Compound & Space group & Functional & Magnetic moment [μB per formula unit] \\
\hline
triclinic copper indium gallium oxide (Cu$_{8}$InGa$_{7}$O$_{16}$) & P1 & DFT-r2SCAN & 0.00 \\
monoclinic Co-Fe compound CoFe$_{4}$ & C2/m & MS-B86bl & 5.87 \\
cubic Gd-Rh-Pt compound Gd$_{2}$RhPt & Fm$\bar{3}$m & DFT-r2SCAN & 14.27 \\
GaVO4 & I-4 & DFT-r2SCAN & 0.00 \\
orthorhombic cesium telluride (Cs$_{2}$Te) & Pnma & DFT-r2SCAN & 0.00 \\
monoclinic calcium rhodium oxide (CaRh$_{2}$O$_{4}$) & P2/m & DFT-r2SCAN & 0.00 \\
tetragonal Ti-Hg compound TiHg & P4/nmm & DFT-PBE & 0.00 \\
Fe3MnB2 & Fmm2 & DFT (LDA) & 5.96 \\